Crystal  Symmetry  Method  Result
NaGaP  C2/m  r²SCAN  volume of the conventional unit cell (12 atoms) 256.1 Å³; volume per atom 21.34 Å³
cubic Os2TaAl  Fm-3m, cubic  r²SCAN  volume of the conventional unit cell (16 atoms) 237.0 Å³
tetragonal MoCoNi2  I-4m2, tetragonal  r²SCAN  volume of the conventional unit cell 92.96 Å³; number of atoms in the cell 8
monoclinic BaYCuSe3  P2_1/m, monoclinic  HSE  volume of the conventional unit cell (12 atoms) 324.8 Å³
rhombohedral CeCo4In  R3m, rhombohedral  r²SCAN  volume of the conventional unit cell (hexagonal axes) 274.5 Å³; number of atoms in the cell 18; volume per atom 15.25 Å³
cubic Ti6In2H  Fm-3m, cubic  r²SCAN  volume of the conventional unit cell 580.7 Å³; number of atoms in the cell 36
orthorhombic Ba2Sr2ZnCd  Amm2, orthorhombic  HSE12s  volume of the conventional unit cell 524.9 Å³; number of formula units Z 2; volume per atom 43.74 Å³
La2YAs3  I4/mmm  r²SCAN+rVV10  volume of the conventional unit cell 334.4 Å³; number of atoms in the cell 12